Simulation summary

compound & space group & method & result \\
\hline
B2 ErMg & - & r²SCAN & interband ε2 (3 eV) 12; interband ε2 (5 eV) 4.0 \\
Ba2Pt6AsP & R-3m & r²SCAN & interband ε2 (3 eV) 12; interband ε2 (5 eV) 6.1 \\
BaHf$_{2}$N$_{3}$ & Immm, #71 & r²SCAN & interband ε2 (3 eV) 3.3; interband ε2 (5 eV) 6.4 \\
CuInGa$_{5}$ & P4/mmm, #123 & r²SCAN & interband ε2 (0.5 eV) 131; interband ε2 (0.75 eV) 122; interband ε2 (1 eV) 80; interband ε2 (1.25 eV) 49; interband ε2 (1.5 eV) 34; interband ε2 (2 eV) 25 \\
Zr$_{5}$In$_{3}$Se & P6$_{3}$/mcm, #193 & r²SCAN & interband ε2 (0.5 eV) 48; interband ε2 (0.75 eV) 36; interband ε2 (1 eV) 24; interband ε2 (1.25 eV) 25; interband ε2 (1.5 eV) 26; interband ε2 (2 eV) 17 \\
Ac$_{3}$Bi$_{2}$Te & Immm, #71 & r2SCAN+rVV10 & interband ε2 (3 eV) 9.8; interband ε2 (5 eV) 11 \\
BaRuInGa2 & P4/mmm & r²SCAN & interband ε2 (0.5 eV) 0.37; interband ε2 (0.75 eV) 3.2; interband ε2 (1 eV) 7.3; interband ε2 (1.25 eV) 10; interband ε2 (1.5 eV) 11; interband ε2 (2 eV) 17 \\
ordered ZrSb$_{0.25}$As$_{0.5}$P$_{0.25}$ & P$\bar{6}$m2, #187 & r²SCAN & interband ε2 (3 eV) 11; interband ε2 (5 eV) 9.5 \\
Y$_{4}$RuPt & C2/c, #15 & r²SCAN & interband ε2 (0.5 eV) 75; interband ε2 (0.75 eV) 41; interband ε2 (1 eV) 29; interband ε2 (1.25 eV) 23; interband ε2 (1.5 eV) 20; interband ε2 (2 eV) 15 \\
Ca$_{3}$Ga$_{2}$Al$_{3}$ & P6$_{3}$/mmc, #194 & r²SCAN & interband ε2 (0.5 eV) 44; interband ε2 (0.75 eV) 29; interband ε2 (1 eV) 35; interband ε2 (1.25 eV) 32; interband ε2 (1.5 eV) 27; interband ε2 (2 eV) 21 \\
BaPtP & P-6m2 & r²SCAN & interband ε2 (3 eV) 3.5; interband ε2 (5 eV) 5.6 \\
Sc2MgNi3 & P4/mmm & r²SCAN & interband ε2 (0.5 eV) 50; interband ε2 (0.75 eV) 23; interband ε2 (1 eV) 16; interband ε2 (1.25 eV) 15; interband ε2 (1.5 eV) 11; interband ε2 (2 eV) 8.5 \\
La$_{8}$GeSb$_{3}$Te$_{4}$ & R$\bar{3}$m, #166 & r2SCAN+rVV10 & interband ε2 (3 eV) 8.2; interband ε2 (5 eV) 9.3 \\
Pd$_{5}$GeAs & P4/mmm, #123 & r²SCAN & interband ε2 (0.5 eV) 32; interband ε2 (0.75 eV) 35; interband ε2 (1 eV) 40; interband ε2 (1.25 eV) 31; interband ε2 (1.5 eV) 34; interband ε2 (2 eV) 30 \\
Zr$_{2}$AsTe & P6$_{3}$/mmc, #194 & r²SCAN & interband ε2 (3 eV) 8.5; interband ε2 (5 eV) 11 \\
LaFe2Al3 & P6/mmm & r²SCAN & interband ε2 (0.5 eV) 23; interband ε2 (0.75 eV) 26; interband ε2 (1 eV) 27; interband ε2 (1.25 eV) 25; interband ε2 (1.5 eV) 18; interband ε2 (2 eV) 20 \\